Computed values

SnCuHf in P6_3mc was studied in DFT (r2SCAN), where its vibrational entropy at 50 K equals 14.4 J/(mol K), its vibrational entropy at 100 K equals 44.1 J/(mol K), its vibrational entropy at 200 K equals 87.9 J/(mol K), its vibrational entropy at 298 K equals 116.1 J/(mol K), its vibrational entropy at 600 K equals 167.4 J/(mol K) and its vibrational entropy at 1000 K equals 205.5 J/(mol K).
Ru4Y5Si14 in P2_1/c was studied in DFT (r2SCAN), where its E_above_hull equals 0.0 meV per atom, its cohesive energy of the solid equals 5.55 eV per atom, its DOS at the Fermi level equals 0.33 per eV per atom, its bare Sommerfeld coefficient equals 17.9 mJ/(mol K²) and its D_calc equals 5.14 g/cc.
Within PBEsol+DMFT, CoLaAs in I4_1md (lattice fixed to that of LaRhAs) is found to have an electronic heat capacity coefficient of 15.672 mJ/(mol K²).
Within PBEsol+DMFT, Rh2LaSi2(100) surface in I4/mmm (slab thickness = 8.2 Å) is found to have an electronic heat capacity coefficient of 5.370 mJ/(mol K²).
Within r2SCAN+rVV10, amorphous 74SiO2-26TeO2 (mol%) (remark: a learned potential made the glass) is found to have a vibrational entropy at room temperature of 2.01 k_B per atom and an energy of zero-point motion of 93.5 meV per atom.
tetragonal spinel Rh2CuO4 was studied in DFT (r2SCAN), where its C_v(50 K) equals 19.6 J/(mol K), its C_v(100 K) equals 50.4 J/(mol K), its C_v(200 K) equals 102.9 J/(mol K), its C_v(298 K) equals 133.0 J/(mol K), its C_v(600 K) equals 162.4 J/(mol K) and its C_v(1000 K) equals 170.1 J/(mol K).
Within PBEsol+DMFT, Zn2SbTi3O8 in R-3m (+2% biaxial strain in the (10-10) plane) is found to have an electronic heat capacity coefficient of 21.77 mJ/(mol K²).
Cu2Mg3Ca2 in Cmmm was studied in DFT (r2SCAN), where its E_above_hull equals 69 meV per atom, its cohesive energy of the solid equals 2.50 eV per atom, its DOS at the Fermi level equals 0.49 per eV per atom, its bare Sommerfeld coefficient equals 7.98 mJ/(mol K²) and its D_calc equals 2.84 g/cc.
Ca3Sc2Si3O12 in Ia-3d was studied in DFT (r2SCAN), where its C_v(50 K) equals 24 J/(mol K), its C_v(100 K) equals 110 J/(mol K), its C_v(200 K) equals 260 J/(mol K), its C_v(298 K) equals 344 J/(mol K), its C_v(600 K) equals 446 J/(mol K) and its C_v(1000 K) equals 478 J/(mol K).
Within DFT (r2SCAN), B1 YN is found to have a vibrational entropy at 50 K of 1.6 J/(mol K), a vibrational entropy at 100 K of 9.2 J/(mol K), a vibrational entropy at 200 K of 27.4 J/(mol K), a vibrational entropy at 298 K of 42.6 J/(mol K), a vibrational entropy at 600 K of 74.0 J/(mol K) and a vibrational entropy at 1000 K of 98.8 J/(mol K). Measurements on it find a standard entropy of 37.67 J/(mol K) (298 K).
Within DFT (r2SCAN), CrVO4-type AlPO4 is found to have a frequency of the lowest Γ-point optical mode (negative values denote imaginary frequencies) of 232.9 cm-1, an average linear thermal expansion coefficient at room temperature of 7.481 ×10⁻⁶ K⁻¹, a Grüneisen parameter at room temperature of 1.125, a heat capacity C_p at room temperature of 89.76 J/(mol K) and an entropy S at T = 298.15 K of 65.58 J/(mol K). In the lab, AlPO4 (berlinite, P3121) shows a heat capacity of 93.2 J/(mol K) (single crystal, 298 K) and a standard entropy of 90.79 J/(mol K) (single crystal, 298 K). In the lab, AlPO4 (high-cristobalite, F-43m) shows a linear thermal expansion coefficient of 1.93 10⁻⁶/K (powder, above the low-high cristobalite transition, high-temperature XRD). In the lab, AlPO4 (α-quartz type, P3121) shows a Grüneisen parameter of 0.608 (298 K, ultrasonic pulse).
Within DFT (r2SCAN), Zn5La in P6/mmm is found to have a vibrational entropy at 50 K of 29.4 J/(mol K), a vibrational entropy at 100 K of 90.6 J/(mol K), a vibrational entropy at 200 K of 180.0 J/(mol K), a vibrational entropy at 298 K of 236.4 J/(mol K), a vibrational entropy at 600 K of 339.0 J/(mol K) and a vibrational entropy at 1000 K of 415.2 J/(mol K).
Within PBEsol+DMFT, CrTaC in P3m1 ((11-20) in-plane biaxial strain of -0.75%) is found to have an electronic heat capacity coefficient of 3.606 mJ/(mol K²).
AlGaCu2S4 in I-4 was studied in r2SCAN, harmonic, where its first phonon band gap edge ratio from r2SCAN (upper/lower, 1 when there is no gap) equals 1.16, its r2SCAN ZPE equals 43.7 meV per atom and its r2SCAN phonon entropy S_ph(298 K) equals 223.2 J/(mol K).
Al2AgY6 in Immm was studied in DFT (r2SCAN), where its E_above_hull equals 41 meV per atom, its cohesive energy of the solid equals 4.12 eV per atom, its DOS at the Fermi level equals 0.60 per eV per atom, its bare Sommerfeld coefficient equals 12.69 mJ/(mol K²) and its D_calc equals 4.60 g/cc.
Within PBEsol+DMFT, AlCuCoRu(110) surface in F-43m (slab thickness = 4.1 Å) is found to have an electronic heat capacity coefficient of 44.36 mJ/(mol K²).
Within DFT (r2SCAN), Nb2Cu2GeSi in P4mm is found to have an E_above_hull of 0.0 meV per atom, a cohesive energy of the solid of 5.30 eV per atom, a DOS at the Fermi level of 0.17 per eV per atom, a bare Sommerfeld coefficient of 2.40 mJ/(mol K²) and a D_calc of 7.99 g/cc.
Cu9SbAs2S12 in I-42m was studied in DFT (r2SCAN), where its E_above_hull equals 22 meV per atom, its cohesive energy of the solid equals 3.57 eV per atom, its DOS at the Fermi level equals 0.06 per eV per atom, its bare Sommerfeld coefficient equals 3.6 mJ/(mol K²), its D_calc equals 4.59 g/cc and its formation energy with SOC equals -0.291 eV per atom.
W5Ti2 in R-3m was studied in DFT (r2SCAN), where its E_above_hull equals 17 meV per atom, its cohesive energy of the solid equals 7.09 eV per atom, its DOS at the Fermi level equals 0.77 per eV per atom, its bare Sommerfeld coefficient equals 12.74 mJ/(mol K²), its D_calc equals 15.19 g/cc and its formation energy with SOC equals -0.045 eV per atom.
Ru3Ge in Pm-3m was studied in PBEsol+DMFT, where its electronic heat capacity coefficient equals 30.400 mJ/(mol K²).
Ba2YB2O6Cl in P2_1/m was studied in DFT (r2SCAN), where its vibrational entropy at 50 K equals 30 J/(mol K), its vibrational entropy at 100 K equals 91 J/(mol K), its vibrational entropy at 200 K equals 197 J/(mol K), its vibrational entropy at 298 K equals 276 J/(mol K), its vibrational entropy at 600 K equals 445 J/(mol K) and its vibrational entropy at 1000 K equals 586 J/(mol K).
Within DFT (r2SCAN), Sr4Ca3Zn in P4/mmm is found to have an E_above_hull of 43 meV per atom, a cohesive energy of the solid of 1.89 eV per atom, a DOS at the Fermi level of 1.17 per eV per atom, a bare Sommerfeld coefficient of 22.00 mJ/(mol K²) and a D_calc of 2.52 g/cc.
Within r2SCAN+rVV10, Ti3VS8 in R-3m is found to have an E_above_hull of 36 meV per atom, a cohesive energy of the solid of 5.06 eV per atom, a DOS at the Fermi level of 0.29 per eV per atom, a bare Sommerfeld coefficient of 8.3 mJ/(mol K²) and a D_calc of 3.21 g/cc.
PtRh3 in P6_3/mmc was studied in PBEsol+DMFT, where its electronic heat capacity coefficient equals 22.360 mJ/(mol K²).